## 2H-CuAlO2, magnesium substitutional on copper
HSE06 results
transition level above valence band (+1/0): 2.52 eV
transition level below conduction band (+1/0): 0.97 eV
transition level above valence band (0/-1): 3.24 eV
transition level below conduction band (0/-1): 0.25 eV

## FrWCl6 (C2/c)
r2SCAN+U+rVV10 results
electrons per atom (filled shells, W 5d): 4.1
electrons per atom (filled shells, Cl 3p): 5.4
band centre from the valence band top (filled shells, Cl 3p): -2.48 eV